{"formula": "La2CoIrGe2", "sg": "No. 115", "xc": "hybrid DFT (HSE06)", "magnetic moment per atom [μ_B/atom]": 0.2}
{"formula": "ZnFe2Se4", "sg": "No. 12", "xc": "hybrid DFT (HSE06)", "magnetic moment per atom [μ_B/atom]": 0.9}
{"formula": "La3Fe2O10", "sg": "No. 12", "xc": "DFT (r2SCAN)", "magnetic moment per atom [μ_B/atom]": 0.5}
{"formula": "ZnZrTe3", "sg": "No. 194", "xc": "r2SCAN+rVV10", "magnetic moment per atom [μ_B/atom]": 0.0}
{"formula": "V(OH)F", "sg": "No. 19", "xc": "r2SCAN+U", "magnetic moment per atom [μ_B/atom]": 0.0}
{"formula": "ZrRuCo4", "sg": "No. 216", "case": "(001)-plane biaxial strain: +2%", "xc": "BEEF-vdW", "magnetic moment per atom [μ_B/atom]": 1.1}
{"formula": "Co2Cu3Pt3", "sg": "No. 6", "xc": "rVV10", "magnetic moment per atom [μ_B/atom]": 0.5}
{"formula": "ScPtP", "sg": "Pnma", "xc": "DFT (r2SCAN)", "magnetic moment per atom [μ_B/atom]": 0.0}
{"formula": "Ti3TaSn2", "sg": "No. 65", "xc": "DFT (r2SCAN)", "magnetic moment per atom [μ_B/atom]": 0.1}
{"formula": "NaMg2F5", "sg": "No. 63", "xc": "DFT (r2SCAN)", "magnetic moment per atom [μ_B/atom]": 0.0}
{"formula": "CdGaSbS", "sg": "No. 160", "xc": "r2SCAN+rVV10", "magnetic moment per atom [μ_B/atom]": 0.0}
{"formula": "Sc2Fe3Ir", "sg": "No. 166", "xc": "DFT (r2SCAN)", "magnetic moment per atom [μ_B/atom]": 1.1}